DFT results

Compound & Space group & Method & Debye temperature from elastic constants [K] \\
\hline
AlB2-type tungsten diboride & P6/mmm, #191 & DFT-r2SCAN & 568.5 \\
Mo3Al & Cmcm & DFT-PBEsol & 367.6 \\